* BaSrHf2N4 (space group P21/m): PET-MAD, harmonic, on a structure that the potential relaxed and DFT didn't lowest Γ-point optical phonon frequency from a machine-learned potential (negative if imaginary) 78 1/cm, ω_max(Γ) (MLIP, no LO-TO splitting) 719 1/cm, MLIP-predicted frequency of the softest cell-doubling mode (negative for an unstable mode) 47 1/cm, frequency of the most unstable phonon mode with a machine-learned interatomic potential (negative, or 0 if all modes are stable) 0 1/cm, phonon ω_max (MLIP) 733 1/cm, ⟨ωph⟩ (ML potential) 287 1/cm
* AgCaSi2 (space group Cmcm, #63): a learned potential, harmonic, on a structure that the potential relaxed and DFT didn't lowest Γ-point optical phonon frequency from a machine-learned potential (negative if imaginary) 92 1/cm, ω_max(Γ) (MLIP, no LO-TO splitting) 448 1/cm, MLIP-predicted frequency of the softest cell-doubling mode (negative for an unstable mode) 44 1/cm, frequency of the most unstable phonon mode with a machine-learned interatomic potential (negative, or 0 if all modes are stable) 0 1/cm, phonon ω_max (MLIP) 451 1/cm, ⟨ωph⟩ (ML potential) 196 1/cm
* CrY6Ge (space group Amm2, #38): PET-OMat, harmonic, on a structure that the potential relaxed and DFT didn't lowest Γ-point optical phonon frequency from a machine-learned potential (negative if imaginary) 57 1/cm, ω_max(Γ) (MLIP, no LO-TO splitting) 169 1/cm, MLIP-predicted frequency of the softest cell-doubling mode (negative for an unstable mode) 32 1/cm, frequency of the most unstable phonon mode with a machine-learned interatomic potential (negative, or 0 if all modes are stable) 0 1/cm, phonon ω_max (MLIP) 187 1/cm, ⟨ωph⟩ (ML potential) 109 1/cm